Simulation summary

Calculations on cesium hexafluoromanganate(IV) [Fm-3m] with r²SCAN+rVV10 yield a conduction band edge spin splitting of 0.18 eV.